DFT results

Calculations on amorphous Hf0.82Si0.13Y0.05O1.975 with r2SCAN+rVV10 (remark: a learned potential made the glass; this method failed its lab check; its conductivities tend to be low) yield a Allen-Feldman thermal conductivity at 300 K of 0.771 W/(m K) and a thermal diffusivity at 300 K of 0.315 mm²/s.
With r2SCAN+rVV10, we obtain for amorphous Si0.6Mg0.4O1.6 (remark: a learned potential made the glass; this method failed its lab check; its conductivities tend to be low) a Allen-Feldman thermal conductivity at 300 K of 1.02 W/(m K) and a thermal diffusivity at 300 K of 0.487 mm²/s.
Calculations on amorphous Ge0.24Te0.44Se0.32 with r2SCAN+rVV10 (remark: a learned potential made the glass; this method failed its lab check; its conductivities tend to be low) yield a Allen-Feldman thermal conductivity at 300 K of 0.128 W/(m K) and a thermal diffusivity at 300 K of 0.107 mm²/s.
Calculations on amorphous Si64C36 at 2.618 g/cm³ with r2SCAN+rVV10 (remark: a learned potential made the glass; this method failed its lab check; its conductivities tend to be low) yield a Allen-Feldman thermal conductivity at 300 K of 0.947 W/(m K) and a thermal diffusivity at 300 K of 0.483 mm²/s.
With r2SCAN+rVV10, we obtain for amorphous Si0.5Ca0.27Al0.23O1.615 (remark: a learned potential made the glass; this method failed its lab check; its conductivities tend to be low) a Allen-Feldman thermal conductivity at 300 K of 0.883 W/(m K) and a thermal diffusivity at 300 K of 0.448 mm²/s.
With r2SCAN+rVV10, we obtain for amorphous Al76Ta24 oxide (remark: a learned potential made the glass; this method failed its lab check; its conductivities tend to be low) a Allen-Feldman thermal conductivity at 300 K of 1.04 W/(m K) and a thermal diffusivity at 300 K of 0.431 mm²/s.
With r2SCAN+rVV10, we obtain for amorphous AlLaOxNy (Al:La = 67:33, O:N = 62:38) (remark: a learned potential made the glass; this method failed its lab check; its conductivities tend to be low) a Allen-Feldman thermal conductivity at 300 K of 0.849 W/(m K) and a thermal diffusivity at 300 K of 0.393 mm²/s.
Calculations on amorphous La0.61Zr0.39O1.695 with r2SCAN+rVV10 (remark: a learned potential made the glass; this method failed its lab check; its conductivities tend to be low) yield a Allen-Feldman thermal conductivity at 300 K of 0.817 W/(m K) and a thermal diffusivity at 300 K of 0.362 mm²/s.